DFT results

ScTi₂AlC in P4/mmm, No. 123 was studied in r2SCAN, where its energy above hull equals 39 meV/atom, its cohesive energy equals 5.56 eV/atom, its states at Fermi level equals 0.55 per eV per atom, its unenhanced Sommerfeld coefficient equals 6.45 mJ/(mol K²) and its density equals 3.82 g/cm³.